Simulation summary

Ti4GaSnC2 (P-6m2, #187) by r²SCAN → modulus of rigidity 112 GPa, modulus of elasticity in tension 269 GPa, Poisson's ratio 0.20, calculated density 5.89 g cm⁻³, modulus of hydrostatic compression 149 GPa, universal anisotropy index A^U 0.01
CuGaS2(110) on top of BeSe(110) by r2SCAN+rVV10 → hole barrier from the film into the substrate 0.75 eV
FeNiRh2 (P4/mmm, #123) by r²SCAN → ħω_p 6.06 eV, Fermi velocity v_F (rms) 4.34 ×10⁵ m/s, electrical resistivity times electron MFP 6.90 ×10⁻¹⁶ Ω m², ω_p,min 5.71 eV, Drude plasma energy (maximum over directions) 6.23 eV, ρ × λ (best axis) 6.55 ×10⁻¹⁶ Ω m²
Co6CuP4 (P-6m2, #187) by r²SCAN → Co 3d partial density of states at the Fermi level per eV per Co atom 0.30, Cu 3d partial density of states at the Fermi level per eV per Cu atom 0.060, P 3p partial density of states at the Fermi level per eV per P atom 0.091
Ni2Pd3Au (P4/mmm, #123) by r²SCAN → magnetic moment at the Ni site 1.02 Bohr magnetons
Ho3Au3Sb4 (I-43d, #220) by r²SCAN → ΔE_f -0.9 eV per atom
C5H3N3O5 (Pna2_1, #33) by r2SCAN+rVV10 → n(N 2p) per atom summed over filled states 2.3, occupied N 2p band centre relative to the VBM -6.94 eV
CsRbPtS2 (Imm2) by r2SCAN+rVV10 → magnitude of the Rb quadrupole coupling constant 13.6 MHz, highest-frequency Rb NQR line 7.77 MHz, EFG tensor eigenvalue V_zz for S -10.9 ×10²¹ V/m², asymmetry parameter of the electric field gradient at S 0.60, magnitude of the S quadrupole coupling constant 18.4 MHz, highest-frequency S NQR line 9.72 MHz